DFT results

Calculations on Zr5Al in Cmmm with r2SCAN meta-GGA yield a shear modulus of 37 GPa and a Young's modulus of 99 GPa. With r2SCAN+rVV10, we obtain for HoBr3 in C2/m a shear modulus of 6.9 GPa and a Young's modulus of 17.6 GPa. With r2SCAN meta-GGA, we obtain for La4PdAu in P4/mcc a shear modulus of 14.2 GPa, a Young's modulus of 38.9 GPa, a Poisson ratio of 0.37, a density of 7.85 g/cm³, a hydrostatic bulk modulus of 47.8 GPa and a universal anisotropy index of 0.20. Calculations on CsHo2Te3 in R3m with r2SCAN meta-GGA yield a shear modulus of 21 GPa and a Young's modulus of 52 GPa. Calculations on La₃SnS₂ in #71 with r2SCAN+rVV10 yield a shear modulus of 37.8 GPa, a Young's modulus of 95.7 GPa, a Poisson ratio of 0.26, a density of 5.78 g/cm³, a hydrostatic bulk modulus of 67.7 GPa and a universal anisotropy index of 1.7. Calculations on Ru₂ZrGa in #123 with r2SCAN meta-GGA yield a shear modulus of 86.7 GPa, a Young's modulus of 228 GPa, a Poisson ratio of 0.32, a density of 9.87 g/cm³, a hydrostatic bulk modulus of 206 GPa and a universal anisotropy index of 0.14. With r2SCAN meta-GGA, we obtain for Ti₈C₃N₄ in #12 a shear modulus of 181 GPa and a Young's modulus of 438 GPa. With r2SCAN meta-GGA, we obtain for FeIrO4 in Cmmm a shear modulus of 92 GPa and a Young's modulus of 242 GPa. Calculations on MgInGe in P-62m with r2SCAN meta-GGA yield a shear modulus of 18.4 GPa, a Young's modulus of 49.7 GPa, a Poisson ratio of 0.35, a density of 5.41 g/cm³, a hydrostatic bulk modulus of 54.6 GPa and a universal anisotropy index of 0.27. Calculations on Gd5V2O12 in C2 with r2SCAN+U yield a shear modulus of 70.5 GPa, a Young's modulus of 184 GPa, a Poisson ratio of 0.30, a density of 7.10 g/cm³, a hydrostatic bulk modulus of 153 GPa and a universal anisotropy index of 0.16. Calculations on La₇Rh₄Ir in #8 with r2SCAN meta-GGA yield a shear modulus of 17.2 GPa, a Young's modulus of 47.1 GPa, a Poisson ratio of 0.37, a density of 7.83 g/cm³, a hydrostatic bulk modulus of 58.8 GPa and a universal anisotropy index of 1.4. Calculations on Ca2Pd4Sn3Ge in P-4m2 with r2SCAN meta-GGA yield a shear modulus of 15.8 GPa, a Young's modulus of 44.6 GPa, a Poisson ratio of 0.41, a density of 7.21 g/cm³, a hydrostatic bulk modulus of 83.4 GPa and a universal anisotropy index of 0.59. Calculations on Zr₃Fe in #63 with GGA-PBEsol yield a shear modulus of 38 GPa and a Young's modulus of 102 GPa. With r2SCAN+U, we obtain for CeGaO₃ in #62 a shear modulus of 85.4 GPa, a Young's modulus of 222 GPa, a Poisson ratio of 0.30, a density of 7.31 g/cm³, a hydrostatic bulk modulus of 182 GPa and a universal anisotropy index of 0.11. Experiment gives CeGaO3 (perovskite) a density of 7.333 g/cm³ (from unit-cell volume). With r2SCAN+D4, we obtain for Ac₂Ge₂Te in #166 a shear modulus of 24 GPa and a Young's modulus of 64 GPa. Calculations on Ta₄W₃Mn in #123 with r2SCAN meta-GGA yield a shear modulus of 91.1 GPa, a Young's modulus of 244 GPa, a Poisson ratio of 0.34, a density of 17 g/cm³, a hydrostatic bulk modulus of 255 GPa and a universal anisotropy index of 0.15.